Computed values

Compound & Space group & Theory & Eg (r2SCAN+SOC) [eV] \\
\hline
CsKTl2Cl8 & I-4 & r2SCAN + SOC & 2.87 \\